Computed values

* AlGd3O [P4/mbm, No. 127]: DFT (r2SCAN) unit cell volume 221.7 Å³, number of atoms in the cell 10
* Si3CGe2 [P3m1, No. 156]: SCAN unit-cell volume 105.1 Å³, number of formula units Z 1, volume per atom 17.51 Å³
* clinoenstatite (MgSiO3) [P21/c, No. 14]: DFT (r2SCAN) conventional cell volume (Z = 8) 423.2 Å³
* SnLi2Cs2O4 [C2/m, No. 12]: SevenNet-l3i5+D3(BJ) (machine-learned potential) cell volume 273.9 Å³, number of atoms in the cell 18
* Mn2NH [P4/mmm, No. 123]: DFT (r2SCAN) conventional cell volume (4 atoms) 34.56 Å³
* GaZnTeCl3 [C2/m, No. 12]: optB86b-vdW volume of the unit cell 671.0 Å³, number of atoms in the cell 24
* Pd2SrAs2 [P4/mmm, No. 123]: PBE+U unit-cell volume (5 atoms) 103.7 Å³
* Cu6Si [P4/mmm, No. 123]: PET-OMat-S (machine-learned potential) cell volume 89.74 Å³, number of formula units Z 1, volume per atom 12.82 Å³
* BeCaPH [P3m1, No. 156]: hybrid DFT (HSE06) unit cell volume (4 atoms) 54.01 Å³, volume per atom 13.50 Å³
* cotunnite-type PbBr2: vdW-DF2 unit cell volume 415.6 Å³, number of atoms in the cell 12, volume per atom 34.63 Å³
* HfHF3 [R-3m, No. 166]: DFT (r2SCAN) cell volume (hexagonal axes) 166.8 Å³, number of atoms in the cell 15
* Zn7S6Se [Imm2, No. 44]: MACE-MPA-0 (machine-learned potential) conventional cell volume 579.0 Å³, number of atoms in the cell 28, volume per atom 20.68 Å³